Computed values

Crystal & Space group & Theory & Remark & Energy relative to the R3m structure [meV/atom] \\
\hline
Te2Se & Cmcm & r2SCAN+D3(BJ) & doubtful & 39.05 \\